Simulation summary

[DFT (r2SCAN)] tetragonal RuWTa2 (No. 123): minimum optical phonon frequency ω_min at the Γ point (imaginary modes negative) = 99.76 cm-1, 300 K lattice-scattering resistivity in the basal plane = 11.14 μΩ-cm, phonon-limited resistivity along the c axis at 300 K = 12.27 μΩ-cm, λ = 0.196, electronic MFP λ_e (T = 300 K) = 20.51 nm
[DFT (r2SCAN)] Pd2CuSb (P3m1): minimum optical phonon frequency ω_min at the Γ point (imaginary modes negative) = 66.27 cm-1